Calculated properties

We ran Stillinger-Weber (force field) on Hg₂SeTe in P3m1 and found that its unit cell volume is 123.3 Å³ and its number of formula units Z is 1.

When Ba2InNbO6 in P4/mmm is calculated with PET-OMat-S (machine-learned potential), the unit cell volume (Z = 1) is 150.2 Å³.

We ran r2SCANh on Li₂CaSiO₄ in I4̄2m and found that its cell volume (16 atoms) is 162.4 Å³.

When LiZrNO in P6̄m2 is calculated with r²SCAN, the cell volume V is 48.80 Å³ and the number of formula units Z is 1.

We ran DFT-LDA on Li₂PdAl in F4̄3m and found that its conventional cell volume (Z = 4) is 213.5 Å³.

When ZrGeSi in Cmcm is calculated with r²SCAN, the volume of the conventional unit cell is 210.2 Å³ and the number of formula units Z is 4.

When Mg₂LaPd₂ in Fmmm is calculated with optB88-vdW, the volume of the conventional unit cell (Z = 4) is 432.6 Å³ and the volume per atom is 21.63 Å³.

We ran r²SCAN on BiCmRu₂O₇ in Imma and found that its volume of the unit cell is 552.2 Å³ and its number of atoms in the cell is 44.

When SnTiS₂Se₂ in P3m1 is calculated with r2SCAN+rVV10, the cell volume V (Z = 2) is 275.6 Å³ and the volume per atom is 22.96 Å³.

We ran HSE on CoNiAu₂Sn₈ in I4/mmm and found that its cell volume is 537.6 Å³ and its number of atoms in the cell is 24.

We ran r²SCAN on CaMgSiS₄ in Pnma and found that its cell volume V is 632.8 Å³ and its number of atoms in the cell is 28.

When AsOCl in P4/nmm is calculated with r2SCAN+D4, the unit cell volume is 94.17 Å³ and the number of formula units Z is 2.

When RuNi₄ in Immm is calculated with vdW-DF2, the cell volume V is 123.9 Å³ and the number of atoms in the cell is 10.

When RaSrCaFeO₆ in F4̄3m is calculated with OFR2, the unit cell volume is 544.9 Å³ and the number of formula units Z is 4.

When BaMnO₃ in P6₃mc is calculated with GGA-PBE, the unit cell volume (Z = 2) is 138.6 Å³ and the volume per atom is 13.86 Å³.

We ran r2SCAN+rVV10 on AgCo₂InTe₆ in P2₁/c and found that its cell volume (80 atoms) is 2196 Å³.

When Li₂NiCo(PO₄)₂ in P2₁/m is calculated with r2SCAN+U, the conventional cell volume is 279.2 Å³ and the number of formula units Z is 2.

When Zr₃As₄ in I4̄3d is calculated with HISS, the conventional cell volume is 534.1 Å³, the number of formula units Z is 4 and the volume per atom is 19.07 Å³.

When zinc-blende GaN in F-43m is calculated with GGA-PBEsol, the cell volume V (8 atoms) is 91.06 Å³ and the volume per atom is 11.38 Å³.

We ran r²SCAN on B2 PdBe in Pm-3m and found that its volume of the conventional unit cell is 22.24 Å³ and its number of atoms in the cell is 2.

When Na₂TlYI₆ in R3 is calculated with r2SCAN+rVV10, the unit-cell volume (hexagonal axes) is 1203 Å³ and the number of atoms in the cell is 30.

When Ba2ZrHfO6 in P4/mmm is calculated with DFT-LDA, the unit cell volume (10 atoms) is 141.3 Å³.

When ZrNiAu in Pnma is calculated with r²SCAN, the volume of the unit cell is 198.5 Å³ and the number of atoms in the cell is 12.

When LaCu2In2 in C2/m is calculated with GGA-PBEsol, the conventional cell volume (10 atoms) is 209.6 Å³.

We ran r²SCAN on LuThRh₈B₈ in P4̄m2 and found that its unit cell volume is 211.7 Å³ and its number of atoms in the cell is 18.

We ran r2SCAN+rVV10 on CsMn₂AsPo in Cmcm and found that its volume of the unit cell (Z = 4) is 601.2 Å³.

When SrNiSi₂ in R3m is calculated with r2SCAN+rVV10, the volume of the unit cell (hexagonal axes, 12 atoms) is 229.2 Å³ and the volume per atom is 19.10 Å³.

We ran r2SCAN+rVV10 on beta-Zn2P2O7 in C2/m and found that its unit cell volume (22 atoms) is 234.1 Å³ and its volume per atom is 10.64 Å³.

When ZrHf₂Ru₃ in P4/mmm is calculated with r2SCAN+SOC, the conventional cell volume (Z = 1) is 101.9 Å³ and the volume per atom is 16.99 Å³.

We ran SevenNet-0 (machine-learned potential) on zinc-blende InP in F-43m and found that its cell volume is 211.4 Å³ and its number of formula units Z is 4.

When Pb3SeTe2 in Cmmm is calculated with r²SCAN, the unit cell volume (Z = 2) is 362.9 Å³ and the volume per atom is 30.24 Å³.

We ran HSE on In₄AlAs₅ in I4̄m2 and found that its unit cell volume is 545.4 Å³ and its number of formula units Z is 2.